- tantalum germanide (Ta5Ge) (P2_1): r2SCAN volume of the unit cell 1053 Å³, number of atoms in the cell 60, volume per atom 17.55 Å³
- Ag2CdSiTe4 (I-42m): HSE06 cell volume V (Z = 2) 507.0 Å³
- RuCo2Ni3Al6 (Pmm2): r2SCAN volume of the conventional unit cell 143.3 Å³, number of formula units Z 1, volume per atom 11.94 Å³
- CoPSiO (Pmc2_1): PBEsol cell volume V (8 atoms) 114.8 Å³, volume per atom 14.35 Å³
- CuBiO2 (P21/m): LDA+U unit cell volume 122.5 Å³, number of atoms in the cell 8, volume per atom 15.32 Å³
- fluorite-type SiO2: LDA unit cell volume (12 atoms) 93.23 Å³
- potassium sodium uranium oxide (KNaU2O6) (Pmc2_1): r²SCAN+U conventional cell volume (20 atoms) 303.2 Å³
- Y3AgZn2 intermetallic (P4/mmm): PET-MAD-S 1.6 (machine-learned potential) unit-cell volume (6 atoms) 138.6 Å³, volume per atom 23.10 Å³